Formula	Symmetry	Functional	Volume [Å³ per atom]
Be4MgSe5	No. 82	r²SCAN+rVV10	18.6